Calculated properties

Within r2SCAN+rVV10 with HSE06 band edges, Bi2Se3(0001) (R-3m) on Zr3GeO8(001) (I-42m) is found to have a valence band offset (Bi2Se3 relative to Zr3GeO8) of 2.50 eV.